Computed values

HSE12s gives aluminum niobate in #109 (sheared by +1.5% between the [001] and [100] axes) (remark: without LO-TO splitting) a highest phonon wavenumber at q = 0 (without LO–TO splitting) of 904 cm-1. r2SCAN gives Sr5Ca2Sn3N2 in Cmmm an unscreened Drude plasma energy of 1.63 eV, a smallest principal Drude plasma energy ħω_p of 0.65 eV, a position of the lowest plasmon resonance of 7.32 eV, a fraction of incident sunlight absorbed by an opaque specimen of 62 %, a daylight transmission at 10 nm thickness of 38 % and a spectral width of the indefinite-permittivity range of 0.00 eV. r2SCAN predicts that Rh2RuNi2 in #164 has a real part ε1 of the complex permittivity for 633 nm light of -31 and an absorptive part ε2 of the complex permittivity for 633 nm light of 32. r2SCAN+rVV10 gives Ti2Co3NiSi4 in C222 a density of states within about 0.4 eV of the Fermi energy of 0.600 states/eV per atom. r2SCAN shifted to the HSE06 gap gives MgPbK2O4 in #10 a refractive index n (λ → ∞) of 1.93, a high-frequency relative permittivity of 3.71, a refractive index at 589 nm of 1.99, a Δn(λ → ∞) of 0.151, a birefringence at 589 nm of 0.176 and an Abbe number (νd) of 17. r2SCAN predicts that Mg4NF5 in C2/m (at 300 K) has a lattice thermal conductivity of 2.7 W m⁻¹ K⁻¹, an isotopically pure lattice thermal conductivity of 2.7 W m⁻¹ K⁻¹, a lattice thermal conductivity at a grain size of 100 nm of 2.4 W m⁻¹ K⁻¹, a lattice contribution to the thermal diffusivity of 0.90 mm²/s, an isochoric heat capacity per unit volume of 2.96 MJ/(m³ K) and an anharmonic phonon linewidth as a percentage of phonon frequency (weighted by heat capacity) of 7.2. r2SCAN gives BeNb2Ge in #11 a Be-site Vzz of 0.11 ×10²¹ V/m², a quadrupole asymmetry parameter for beryllium of 0.60, a Be quadrupolar coupling constant CQ (absolute value) of 0.136 MHz, a max. NQR freq. (Be) of 0.072 MHz, a Ge-site Vzz of -1.34 ×10²¹ V/m² and a quadrupole asymmetry parameter for germanium of 0.42. r2SCAN gives a ScIr/cadmium sulfide (000-1) Schottky contact an energy per unit interface area of -0.13 J m⁻². HSE06 gives a La-on-Zr substitution complexed with the H interstitial in zircon (ZrSiO4) (remark: shallow levels aren't counted) an upper limit of the stable charge-state range of 2 e and a lowest stable charge state of -2 e. HSE06 gives the (011) face of AsPO4 in #62 (outermost layer As, subsurface O, from the bulk band edges) a surface electron affinity (EA) of 2.44 eV. r2SCAN predicts that Ag2SrLi2Sb2 in #166 has a ρλ along the worst axis of 181 ×10⁻¹⁶ Ω m². PBE gives ThSi2-type barium digermanide an E_f of -0.52 eV/atom.